{"formula": "A15 Ti3Pt", "xc": "PBEsol", "ΔHf [eV per atom]": -0.7}
{"formula": "La2ScGe2", "sg": "Immm, no. 71", "xc": "r2SCAN", "ΔHf [eV per atom]": -0.9}
{"formula": "CaSc2Au3", "sg": "P4/mmm, no. 123", "xc": "rev-vdW-DF2", "ΔHf [eV per atom]": -0.9}
{"formula": "LaRhIrAs2", "sg": "P4/nmm, no. 129", "xc": "r2SCAN", "ΔHf [eV per atom]": -1.0}
{"formula": "BaRhIn2", "sg": "Cmcm", "xc": "PET-OMAD-S (machine-learned potential)", "ΔHf [eV per atom]": -0.5}
{"formula": "ScAg4", "sg": "I4/mmm, no. 139", "xc": "r2SCAN", "ΔHf [eV per atom]": -0.1}
{"formula": "VPd5", "sg": "Cmmm", "xc": "LDA", "remark": "doubtful: it includes the strain energy of another functional's geometry", "ΔHf [eV per atom]": -0.2}
{"formula": "Ru2Ir", "sg": "C2/m, no. 12", "xc": "r2SCAN", "ΔHf [eV per atom]": -0.1}
{"formula": "Tl2CaMnBr6", "sg": "R-3", "xc": "r²SCAN+U+rVV10", "ΔHf [eV per atom]": -1.4}
{"formula": "La12Ru3In2", "sg": "I4/mmm, no. 139", "xc": "r2SCAN", "ΔHf [eV per atom]": -0.3}
{"formula": "SrInSn", "sg": "P63/mmc, no. 194", "xc": "r2SCAN", "ΔHf [eV per atom]": -0.6}
{"formula": "Zn2Ga2N2SO", "sg": "Pm, no. 6", "xc": "MS1", "ΔHf [eV per atom]": -0.6}
{"formula": "Li4NiPd3O8", "sg": "C2/m, no. 12", "xc": "r²SCAN+U", "ΔHf [eV per atom]": -1.3}
{"formula": "LiGa2SnBr5", "sg": "Cmc21, no. 36", "xc": "r²SCAN+rVV10", "ΔHf [eV per atom]": -0.9}
{"formula": "chalcopyrite MgSiP2", "sg": "I-42d", "xc": "r²SCAN+D4", "ΔHf [eV per atom]": -0.5}
{"formula": "SrAu2Sn2", "sg": "P21/m", "xc": "BEEF-vdW", "ΔHf [eV per atom]": -0.5}